At the anisotropic Eliashberg theory in PBEsol level, orthorhombic LiN (#47) shows a T_c obtained by solving the anisotropic Eliashberg equations of 0.0 K.

According to anisotropic Eliashberg theory in PBEsol, AuTlPb (F-43m) has a T_c obtained by solving the anisotropic Eliashberg equations of 1.5 K.